DFT results

Task: estimate the r²SCAN+U result for NiTa2O6 (space group P42/mnm).
Answer: wavenumber shift per unit pressure of the highest-lying mode 4.3 cm-1/GPa, Grueneisen coefficient of the highest-lying vibrational mode 1.02, lowest mode Grüneisen parameter γi, excluding modes below 50 cm-1 -5.6 and K0 209 GPa

Task: estimate the r2SCAN meta-GGA result for Hf₃ZrO₈ (space group P-1).
Answer: wavenumber shift per unit pressure of the highest-lying mode 3.2 cm-1/GPa, Grueneisen coefficient of the highest-lying vibrational mode 0.78 and K0 190 GPa